PET-OMAD-S+D3(BJ) (machine-learned potential) predicts that InAl$_2$As$_3$ (I$\bar{4}$m2) has a volume of 23.8 Å³/atom.
GW (G0W0 from LDA) predicts that cubic diamond (C) (under an applied pressure of 12 GPa) has a calculated band gap of 5.70 eV. In experiments on C (diamond, Fd-3m) at ambient pressure, the band gap is 5.5 eV (300 K).
r2SCAN, for the best-conducting or the mean polarisation predicts that Na5Pt3B (P-62m) has a photon energy at which transitions between bands give an ε2 of 1 for the best-conducting or the mean polarisation of 0.34 eV and an energy of the lowest plasmon for the best-conducting or the mean polarisation of 1.35 eV.
DFT (LDA) predicts that MgAlB$_4$ (P6/mmm) has a depth of absorption at 30.4 nm by TDDFT of 92.2 nm, a depth of absorption at 58.4 nm by TDDFT of 12.1 nm, a reflectance at 30.4 nm by TDDFT of 0.42 % and a reflectance at 58.4 nm by TDDFT of 26.3 %.
RPBE predicts that In$_3$Sn (I4/mmm) (remark: doubtful: the k-mesh, or the interpolation on it, may be too coarse) has a density of states within about 0.4 eV of the Fermi level of 0.461 states/eV per atom.
DFT-r2SCAN gives Rh$_6$TlAs$_4$ (P$\bar{6}$m2) a density of 10.79 g/cm³, an energy above competing phases of 66 meV/atom, a cohesive energy of 4.62 eV/atom and a states at Fermi level of 0.45 per eV per atom.
DFT-PBE gives Li$_2$CaGe (Fm$\bar{3}$m) a density of 2.89 g/cm³, an energy above competing phases of 2 meV/atom, a cohesive energy of 2.64 eV/atom and a states at Fermi level of 0.02 per eV per atom.
SevenNet-l3i5 (machine-learned potential) predicts that ZrRuN (P4/nmm) has a lowest optical phonon at the zone centre (negative if imaginary) of -143.2 cm⁻¹.